DFT results

Q: What does PBEsol give for PbGe4S2Te3 [Cm] (remark: doubtful: the gap is so narrow that the bands may be inverted)?
A: The directionally averaged hole effective mass (harmonic mean) is 0.097 mₑ.

Q: What does revTPSS give for ZrTiO4 [I4_1md] (at a pressure of 6 GPa)?
A: The directionally averaged hole effective mass (harmonic mean) is 1.933 mₑ.

Q: What does r2SCAN give for YAP (YAlO3) (biaxial ε_∥ = -0.5%, (001) plane)?
A: The directionally averaged hole effective mass (harmonic mean) is 1.040 mₑ, the ΔE vs. the undeformed cell is 0.712 meV atom⁻¹ and the average in-plane normal stress (+ tensile, − compressive) is -1.889 GPa.

Task: estimate the r2SCAN result for KBe4As2P [C2/m].
Answer: directionally averaged hole effective mass (harmonic mean) 0.343 mₑ

Task: estimate the r2SCAN+rVV10 result for CaZn4Se5 [I-4m2].
Answer: directionally averaged hole effective mass (harmonic mean) 0.727 mₑ

Task: estimate the TPSS result for LiCuZnHfS4 [P222] (+1% [010] uniaxial strain).
Answer: directionally averaged hole effective mass (harmonic mean) 1.417 mₑ

Q: What does rVV10 give for WSeCl4 [P-1] (remark: doubtful)?
A: The directionally averaged hole effective mass (harmonic mean) is 1.940 mₑ.

Q: What does rev-vdW-DF2 give for HfS2 [P42/nmc]?
A: The directionally averaged hole effective mass (harmonic mean) is 0.389 mₑ.

Q: What does r2SCAN give for Ra2Mg4Se5S [C2]?
A: The directionally averaged hole effective mass (harmonic mean) is 0.438 mₑ, the maximum phonon frequency at Γ (simulation cell) is 297.8 cm-1 and the excess enthalpy over a mechanical mixture of Immm RaMg2S3 and Immm RaMg2Se3 is 1.625 meV atom⁻¹.

Task: estimate the WC result for SrCaTi2N4 [P4mm].
Answer: directionally averaged hole effective mass (harmonic mean) 0.353 mₑ

Q: What does EV93 give for CuMgZnAlTe4 [I-4]?
A: The directionally averaged hole effective mass (harmonic mean) is 0.438 mₑ.

Task: estimate the AM05 result for YIn2AlN4 [I-4] (remark: doubtful).
Answer: directionally averaged hole effective mass (harmonic mean) 2.169 mₑ